Simulation summary

We ran r²SCAN+rVV10 on NbSiTe in P4/nmm and found that its closest Si–Si contact distance is 2.50 Å, its shortest Nb–Si bond length is 2.64 Å and its shortest Nb–Te bond length is 2.88 Å.

When Mg(H₂PO₄)₂·2H₂O in P2₁/c is calculated with r²SCAN+rVV10, the 11 component of the elastic stiffness tensor in Voigt notation is 80.5 GPa, the 12 component of the elastic stiffness tensor in Voigt notation is 37.8 GPa, the 13 component of the elastic stiffness tensor in Voigt notation is 25.1 GPa, the 22 component of the elastic stiffness tensor in Voigt notation is 104 GPa, the 23 component of the elastic stiffness tensor in Voigt notation is 46.4 GPa and the 33 component of the elastic stiffness tensor in Voigt notation is 94.6 GPa.